{"formula": "CuZn2InSe4", "sg": "I-42m", "case": "Al on Zn's site", "xc": "HSE06", "(+/0) charge transition level above the VBM [eV]": 1.42, "(+/0) charge transition level below the CBM [eV]": 0.01}
{"formula": "C4H4N2O10V4Zn", "sg": "Cmcm", "xc": "r2SCAN+rVV10", "net spin moment [Bohr magnetons per atom]": 0.08}
{"formula": "MnCaF6", "sg": "No. 225", "case": "(001) surface, 8.1 Å slab", "xc": "r2SCAN", "E_vac − E_CBM [eV]": 6.10}
{"formula": "Cu4PtRh3", "sg": "No. 10", "xc": "HSE06", "electronic DOS in a window of about ±0.2 eV centered on the Fermi energy [states/eV per atom]": 0.372}